Computed values

monoclinic iron germanide by r²SCAN -> cell volume (Z = 8) 226.9 Å³
PdPtSn8 (space group C222) by PET-OMAD-S (machine-learned potential) -> cell volume 468.8 Å³, number of atoms in the cell 20
Ti2Cu2SiP (space group Pmc21) by r²SCAN -> cell volume 159.7 Å³, number of formula units Z 2, volume per atom 13.31 Å³
Pt2PbGa2 (space group P63/mmc) by vdW-DF3-opt1 -> cell volume (10 atoms) 193.8 Å³